First-principles data

monoclinic V4Fe2O13 in P21/c by r2SCAN+U => antiferromagnetic-to-paramagnetic transition temperature 8.7 K, TMF 25 K, paramagnetic Curie–Weiss temperature -24 K, magnon bandwidth W 2.7 meV, highest magnon speed 1.4 km/s
PbZrO3(100) covered by SiO2(100) [P41212] by r2SCAN+rVV10 => d_min (film–substrate) 1.59 Å
tetragonal AlTiSc2N in P4/mmm by DFT (r2SCAN) => Sc 3d projected DOS at the Fermi level (states/eV per Sc atom) 0.59, Ti 3d projected DOS at the Fermi level (states/eV per Ti atom) 1.07, Al 3p projected DOS at the Fermi level (states/eV per Al atom) 0.048, N 2p projected DOS at the Fermi level (states/eV per N atom) 0.035
monoclinic CaGe2O5 by DFT (r2SCAN) (remark: elastically unstable) => second-order elastic constant C44 17.0 GPa, second-order elastic constant C55 92.0 GPa, second-order elastic constant C66 55.7 GPa, second-order elastic constant C15 45.7 GPa, second-order elastic constant C25 10.2 GPa, second-order elastic constant C35 -3.6 GPa
brownmillerite Al2Ca2O5, V_O, 8c (0.01, 0.75, 0.24) by DD-RSH-CAM (remark: further charges may be stable) => ZPL (h⁺ capture at q = +1) 4.33 eV, lattice relaxation energy for hole capture by the +1 charge state 1.57 eV, avg. phonon energy (h⁺ capture at q = +1) 69 meV, lower bound on the HR factor for hole capture at charge +1 22.7, classical hole capture barrier (q = +1) 1.21 eV, vertical emission energy for radiative hole capture by the +1 state 2.76 eV
tetragonal NbBa4As4 in P42/nmc by hybrid DFT (HSE06) => calculated VBM–CBM gap 0.00 eV
MoSe2 on MoSi2N4 by r2SCAN+rVV10 => interlayer binding energy 18.9 meV/Å², d_interlayer 3.39 Å, interfacial dipole shift 0.146 eV
trigonal Ra3Cm2MoO9 in P-3m1 by r2SCAN shifted to the HSE06 gap => zero-frequency electronic refractive index 2.21, high-frequency dielectric constant 4.87, real refractive index (589 nm) 2.35, static electronic birefringence 0.001, Δn at 589 nm 0.005, direct absorption onset at α = 1 μm⁻¹ 2.57 eV
orthorhombic Al4GaSb5 in Imm2, Mg_Al, crystallographic site 4d, (x, y, z) = (0, 0.2, 0.0) by r2SCAN+rVV10 with HSE06 band edges => (−/0) charge transition level above the VBM 0.03 eV, (−/0) charge transition level below the CBM 1.57 eV
triclinic GaIn2MnO6 in P1 by r2SCAN+U => mean Mn Bader volume 8.1 Å³, mean In Bader volume 11.9 Å³, mean Ga Bader volume 7.2 Å³, mean O Bader volume 12.2 Å³
monoclinic SnHgAg2Te3S in Cm, Fe_Sn, in the growth limit that most favours this defect by r2SCAN+rVV10 with HSE06 band edges (remark: further charges may be stable) => formation energy (EF = Eg/2) 1.08 eV
C10H8ClN3O4 in P21 by r2SCAN+rVV10 => 2p-projected electron count per C site in the occupied bands 2.6, centroid of the occupied C 2p PDOS (E_VBM = 0) -4.72 eV, 1s-projected electron count per H site in the occupied bands 0.6, centroid of the occupied H 1s PDOS (E_VBM = 0) -6.57 eV, 2p-projected electron count per O site in the occupied bands 4.5, centroid of the occupied O 2p PDOS (E_VBM = 0) -2.84 eV